Simulation summary

r²SCAN predicts that silver tetracyanoborate [P-43m] has a net spin moment of 0.00 μB per atom.
GGA-PBEsol predicts that MnPd8 [I4/mmm] (spins alternating (001) planes) has a net spin moment of 0.00 μB per atom.
r²SCAN gives CoRhPt [I4mm] a net spin moment of 1.16 μB per atom.
r2SCAN+U gives PbNiUO6 [P312] a net spin moment of 0.00 μB per atom.
r2SCAN+U gives CaFe2O4 [Pnma] a net spin moment of 0.00 μB per atom.
r²SCAN predicts that the (001) surface of Pt5Ni7 [C2/m] (11.0 Å film) has a net spin moment of 0.69 μB per atom.
r²SCAN gives Cd4Se3S [Pmn21] a net spin moment of 0.00 μB per atom.
r2SCAN+rVV10 gives Rb4P3 [Cmcm] a net spin moment of 0.00 μB per atom.
r²SCAN gives HfCu3 [Fm-3m] a net spin moment of 0.00 μB per atom.
r²SCAN predicts that Ca2UPuP4 [P2/m] has a net spin moment of 0.75 μB per atom.
r²SCAN gives LaMnRuGe2 [I-4m2] a net spin moment of 0.56 μB per atom.
r²SCAN gives Pr8YGa [P-3m1] (remark: 4f moments left out) a net spin moment of 0.00 μB per atom.